| formula | space group | case | theory | remark | result | measured |
|---|---|---|---|---|---|---|
| PtSc6As2 | P-62m, #189 | - | r2SCAN meta-GGA | - | hyperbolic bandwidth 0.00 eV; mean imaginary part of the interband dielectric function from 800 to 2500 nm 27 | - |
| Cu2PdMn | Pmmn, #59 | - | r2SCAN+SOC | - | μ_orb of Cu (spins ∥ b) 0.004 μ_B; Cu orbital moment for magnetization along the a axis 0.006 μ_B | - |
| Al2MgSiN4 | I-42m, #121 | - | r2SCAN meta-GGA | - | magnitude of the N quadrupole coupling constant 1.03 MHz; maximum nitrogen nuclear quadrupole resonance (NQR) frequency 0.909 MHz | - |
| CaMg2Ni9 | R-3m | (01-12) surface, ending in 3 Ni over Mg | r2SCAN meta-GGA | - | local magnetic moment of the topmost Ni atoms 0.65 μ_B | - |
| IrCeSr2O6 | P21/c, #14 | - | r2SCAN+U | - | net spin moment 0.10 μB/atom | - |
| lead hafnate–LaScxLu1−xO3 (x = 0.75) heterointerface on a (001) KTaO3 substrate | - | - | a dielectric-dependent hybrid+SOC | - | valence band lineup (PbHfO3 measured from LaSc0.75Lu0.25O3) 0.306 eV; calculated Eg(PbHfO3) 3.048 eV; calculated Eg(LaSc0.75Lu0.25O3) 6.034 eV | - |
| NiAcSbH | P3m1, #156 | - | r2SCAN meta-GGA | - | interband contribution to ε2 at 3 eV 10; interband contribution to ε2 at 5 eV 8.2 | - |
| V2GaMn2Se8 | Imm2, #44 | - | r2SCAN meta-GGA | metallic, and in good metals electrons carry most of the heat | ratio of bulk modulus to shear modulus 1.90; longitudinal elastic wave velocity (vl) 4.04 km s⁻¹; shear sound velocity 2.25 km s⁻¹; Debye velocity 2.50 km s⁻¹; ΘD 266 K; κL,min 0.60 W/mK | - |
| amorphous Hf49Al40Zn11 oxide | - | - | r2SCAN+rVV10 | a learned potential made the glass | amorphous limit of thermal conductivity (Cahill–Pohl) at 300 K 1.1 W/mK; high-temperature limit of the Cahill-Pohl minimum thermal conductivity 1.2 W/mK; compressional wave velocity 5.41 km s⁻¹; transverse sound velocity vt 2.86 km s⁻¹ | - |
| Os2TmK3O9 | P-3m1, #164 | - | HSE06 hybrid DFT | 4f moments left out | size of the largest magnetic moment inside any osmium atomic sphere 0.65 μ_B | - |
| Cd2Tl2TeO6 | C2/m, #12 | - | r2SCAN shifted to the HSE06 gap | - | long-wavelength refractive index 2.20; high-frequency relative permittivity 4.82; real refractive index (589 nm) 2.32; zero-frequency electronic birefringence Δn(0) 0.079; optical anisotropy Δn (589 nm) 0.117; direct optical absorption onset E_onset at 1 μm⁻¹ 2.84 eV | - |
| Ca4ZnO5 | I4 | - | r2SCAN meta-GGA | - | optical dielectric constant calculated with r2SCAN 3.78 | - |
| Rb2CsSiF7(1 1 0) slab | P4/mbm, #127 | outermost layer a half layer of Cs2F2, subsurface Rb, from the bulk band edges | r2SCAN meta-GGA | - | E_vac − E_CBM -0.79 eV | - |
| gadolinium aluminate perovskite | Pnma, #62 | - | rev-vdW-DF2 | - | Gd spin moment 6.80 μ_B | ordered moment 6.1 μB (for Gd, below 0.83 of the Néel temperature, neutron diffraction) |
| La4SbNSe2 | Cmcm | 121Sb Mössbauer spectrum | r2SCAN+rVV10 | - | Sb isomer shift δ (vs. InSb) 1.13 mm/s; antimony nuclear quadrupole coupling e²Qq -7.88 mm/s; EFG tensor eigenvalue Vzz for Sb 18.0 ×10²¹ V/m²; EFG asymmetry parameter η at the Sb site 0.19 | - |
| AgIr3La2Ge4 | P-4m2, #115 | - | r2SCAN meta-GGA | - | volume-normalized absorption cross section of a small nanosphere in water (400–700 nm) 22 μm²/μm³; volume-normalized absorption cross section of a small nanosphere in water (700–1350 nm) 5.9 μm²/μm³ | - |
| MgCa4Sr3 | P4/mmm, #123 | - | r2SCAN meta-GGA | - | shortest Ca–Mg bond length 3.47 Å; shortest Sr–Ca bond length 4.11 Å | - |
| NiSnCl6 | P-31c | - | HSE06 hybrid DFT | - | calculated smallest valence-to-conduction band separation at the same k-point 4.11 eV; calculated SOC-corrected band gap 4.09 eV | - |
| In2ONF | Ibca, #73 | F vacancy (V_{F}) | a hydrogen-like model (on r2SCAN+rVV10's band mass) | a hydrogen-like estimate | DD-RSH-CAM donor transition level below the conduction band minimum 0.02 eV; separation of the deepest V_F level from EV or EC, whichever is closer (DD-RSH-CAM) 0.02 eV | - |
| Ir2CaSi2 | P4/nmm, #129 | - | r2SCAN meta-GGA | - | ρ_calc 9.54 g/cm3; ΔE vs. competing phases 53 meV per atom; cohesive energy 6.10 eV per atom; DOS at the Fermi level 0.41 per eV per atom | - |
| zinc chromate (ZnCrO4) | C2/m, #12 | - | HSE06 hybrid DFT | - | calculated bandgap energy 3.59 eV | - |
| Ga2Ni2Se5 | P-3m1, #164 | - | BEEF-vdW | - | density of states N(E) averaged over approximately EF ± 0.2 eV 0.492 states/eV per atom | - |
| Cr2P5O16(0 0 1) slab | P2/c, #13 | outermost layer O, subsurface O and P | r2SCAN meta-GGA | - | mean in-plane tensile surface stress 0.7 N/m | - |
| AlNi14V | P4/mmm, #123 | - | r2SCAN meta-GGA | - | magnetic moment at the V site -0.61 μ_B; magnetic moment at the Al site -0.03 μ_B | - |
| germanium–InxGa1−xP (x = 0.25) heterointerface on a (110) GaAs substrate | - | - | HSE06+SOC | - | valence band lineup (Ge measured from In0.25Ga0.75P) 0.955 eV; calculated Eg(Ge) 0.711 eV; calculated Eg(In0.25Ga0.75P) 1.90 eV | - |
| Tl2US2F2 | C2/m | - | r2SCAN+rVV10 | - | effective mass of holes in the b direction 0.54 m₀; hole effective mass at 5° from the c axis 0.74 m₀; mh at 5° to the (100) plane normal 18 m₀ | - |
| PuNaCO5 | P63/mmc, #194 | +3.6% isotropic strain within the (11-20) plane | DFT (PBEsol) | - | strain along the (11-20) plane normal -1.480 % | - |
| Sc6WO12 | R-3 | - | HSE06 hybrid DFT | - | high-frequency relative permittivity 4.40; lowest zone-center optical phonon frequency 135 cm⁻¹; ω_max(Γ) with LO–TO splitting 859 cm⁻¹ | - |
| Mg3Zn3P4 | P-43m | - | MACE-MPA-0 (machine-learned potential) | without LO-TO splitting | highest-frequency Γ mode without LO–TO splitting 308 cm⁻¹ | - |
| MgSr2As2 | Cmc21, #36 | - | r2SCAN+rVV10 | - | axial strain εa (%) at a volume strain of 1% 0.23; per cent change in b-axis length for a unit-cell volume change of 1 per cent 0.31; Δc/c0 in percent at a ΔV/V0 of 1% 0.45 | - |
| NiY6Te5 | C2/m, #12 | - | r2SCAN+rVV10 | - | Te 5p orbital occupancy per atom 4.6; normalized first moment of the occupied Te 5p projected density of states about EF -3.88 eV | - |
| InRbCs2Sb2 | Ibam, #72 | - | r2SCAN+rVV10 | - | shortest In–Sb bond length 2.93 Å; shortest Rb–Sb bond length 3.60 Å; shortest Cs–Sb bond length 3.77 Å | - |